Calculated properties

## Ba4ZnSn (space group C2/c)
r2SCAN results
mass per unit volume: 4.34 g cm⁻³

## Sr4Ag4AsPBi2 (space group P3m1), 1 + 1 superlattice
PBEsol results
mass per unit volume: 6.882 g cm⁻³
nearest-neighbor distance averaged over all atoms: 2.901 angstrom
length of lattice vector a: 4.660 angstrom
length of lattice vector c: 16.76 angstrom
average distance from P to its 3 nearest neighbors: 2.692 angstrom
average distance from As to its 3 nearest neighbors: 2.693 angstrom